First-principles data

1. FeNi9Ga2 (P4/mmm, no. 123): r2SCAN electron occupation of the 3d subshell per iron atom 6.6, DOS-weighted average of E − EF over occupied Fe 3d states -3.65 eV, electron occupation of the 3d subshell per nickel atom 8.8, DOS-weighted average of E − EF over occupied Ni 3d states -2.14 eV, electron occupation of the 4s subshell per gallium atom 1.3, DOS-weighted average of E − EF over occupied Ga 4s states -7.51 eV
2. PtBe5 (F-43m, no. 216): HSE06 + SOC intrinsic thermopower at room temperature 223 μV K⁻¹, intrinsic thermopower at 600 K 172 μV K⁻¹, intrinsic thermopower at 900 K 127 μV K⁻¹
3. SrMg2Se3 (Immm, no. 71): vdW-DF2 volume 26.2 Å³/atom
4. Ti5Re2B6 (Cmmm, no. 65), partner: Cu(111): r2SCAN r²SCAN adhesion energy per unit area on copper (111) 3.56 J m-2